{"formula": "L10 NiCu", "sg": "P4/mmm", "xc": "DFT-LDA", "Fermi velocity averaged over the Fermi surface [10⁵ m/s]": 2.975, "Drude plasma energy ħω_p averaged over directions [eV]": 5.890, "in-plane Drude plasma frequency [eV]": 6.154, "unscreened plasma frequency along c [eV]": 5.324, "direction-averaged ρλ [10⁻¹⁶ Ω m²]": 6.642, "in-plane ρλ product [10⁻¹⁶ Ω m²]": 5.893}
{"formula": "zinc-blende AlP", "sg": "F4̄3m, no. 216", "xc": "DFT (PBEsol)", "Voigt-Reuss-Hill Poisson ratio ν_VRH": 0.276, "empirical Vickers hardness estimate [GPa]": 6.911, "polycrystalline longitudinal sound velocity [km s⁻¹]": 7.933, "speed of sound (shear waves, polycrystal) [km s⁻¹]": 4.413, "elastic-constant Debye temperature TD [K]": 534.8, "experimental value": "Vickers hardness = 9.4 GPa (zincblende), Debye temperature = 687 K (300 K)"}
{"formula": "YAuGe", "sg": "P63mc", "case": "on the lattice of LuAuGe", "xc": "DFT (PBE)", "remark": "doubtful", "density of electronic states g(E) within roughly 0.2 eV on either side of the Fermi level [states/eV per atom]": 0.146}
{"formula": "tetragonal CaBeF₄", "sg": "I4₁/amd, no. 141", "xc": "DFT (PBE)", "calculated density [g/cc]": 2.77, "E_hull (compound itself excluded from the hull) [meV per atom]": -28, "crystal binding energy relative to isolated atoms [eV atom⁻¹]": 5.33}